DFT results

Compound & Symmetry & Case & observed & Method & Result \\
\hline
antiperovskite La3InN & Pm-3m & - & - & DFT (PBEsol) & phonon-limited resistivity at 300 K along the best direction 33.31 μΩ cm; ratio of the highest to the lowest resistivity by direction 1.00; phonon-limited resistivity at 77 K by Ziman's formula 6.02 μΩ cm; rise of the phonon-limited resistivity with temperature at 300 K 0.36 % per K; Drude lifetime of the electrons at 300 K 11.5 fs; plasma energy in PBEsol 3.57 eV \\
orthorhombic CsCrBr$_{2}$Cl & Pbcn & - & - & r2SCAN+rVV10 & net magnetic moment 0.00 μB/atom \\
spinel cobalt orthosilicate & - & - & Co2SiO4 (Pnma): ordered moment = 3.9 μB (for Co, 4.2 K, Co1 (4a) site, neutron diffraction) & r2SCAN+U+rVV10 & largest atomic moment 2.62 μB; magnetisation 1.04 T \\
monoclinic MoNBr & C2/m & - & - & DFT (r2SCAN) & density 6.01 g/cm³; energy above competing phases 202 meV/atom; cohesive energy 4.36 eV/atom \\
orthorhombic TiSBr & Pmmn & - & - & r2SCAN+rVV10 & density 4.06 g/cm³; energy above competing phases 15 meV/atom; states at Fermi level 0.33 per eV per atom \\
monoclinic Y$_{2}$TaNbO$_{8}$ & C2 & - & - & DFT (r2SCAN) & calculated widest gap near the Fermi level 4.095 eV; calculated gap between filled and empty levels 4.095 eV \\
cubic gold & Fm$\bar{3}$m & - & density = 19.3 g/cm³ (fc cubic, 293 K), a = 4.079 Å (cubic, 300 K) & DFT (PBEsol) & density 19.26 g/cm³; mean distance to the nearest neighbour 2.885 Å; lattice constant a 4.080 Å; mean distance from the Au site to its 12 nearest neighbours 2.885 Å \\
BaPbMn2O6 & P63/mmc & - & - & DFT (PBE) & density 7.26 g/cm³; energy above competing phases 44 meV/atom; cohesive energy 4.98 eV/atom \\
Sr2MgWO6 & Fm-3m & - & - & DFT (r2SCAN) & density 6.43 g/cm³; cohesive energy 6.04 eV/atom \\
diamond (carbon) & - & - & band gap = 5.47 eV (diamond II) & GW (G0W0 from PBE) & calculated band gap 5.49 eV \\
V2HO & R-3m & no spin & - & DFT (r2SCAN) & density 6.14 g/cm³; cohesive energy 4.79 eV/atom; states at Fermi level 0.812 per eV per atom \\
hcp magnesium & P6$_{3}$/mmc & (0001) in-plane biaxial strain of +0.5% & - & DFT (PBE) & lowest optical phonon at the zone centre (negative if imaginary) 160.5 cm⁻¹ \\